First-principles data

Sr2Bi2Te5 (P-3m1), temperature: 600, carriers: electrons, doping: 19 | r²SCAN's bands with HSE06's correction to the gap (without spin-orbit coupling) | calculated band gap of the band structure used: 1.08 eV